Calculated properties

Within DFT-r2SCAN, Ba2RhPtGe [P4/nmm] is found to have a mean Bader effective charge QB of Ba of 1.21 e, a mean Bader effective charge QB of Rh of -0.60 e, a mean Bader effective charge QB of Pt of -1.49 e and a mean Bader effective charge QB of Ge of -0.35 e. Within r²SCAN+rVV10, rhombohedral silver indium oxide (01-12) with a trigonal discandium carbide (01-11) overlayer (remark: this method failed a lab check: work of separation) is found to have a W_sep of 5.07 J/m2. Rb2MnCl5 [I4mm] was studied in r²SCAN+U+rVV10, where its bulk elastic modulus equals 16 GPa. Y9Al5S21 [R3] was studied in DFT-r2SCAN, where its energy above the convex hull equals 7 meV/atom, its cohesive energy (E_coh) equals 5.34 eV atom⁻¹ and its volumetric mass density equals 3.63 g/cm³. Within DFT-r2SCAN, CaRhGeSi2 [I4mm] is found to have a ρλ along the worst axis of 17.0 ×10⁻¹⁶ Ω m². Within DFT-HSE06, Na5EuNbP4 [Cc] is found to have a computed electronic band gap of 1.32 eV. EuNiSn3 [I4mm] was studied in BEEF-vdW, where its computed electronic band gap equals 0.00 eV. spinel MgAl2S4 was studied in DFT-r2SCAN, where its rms vibrational amplitude of magnesium along a single axis at T = 0 K equals 0.055 Å, its rms vibrational amplitude of aluminum along a single axis at T = 0 K equals 0.053 Å and its rms vibrational amplitude of sulfur along a single axis at T = 0 K equals 0.049 Å.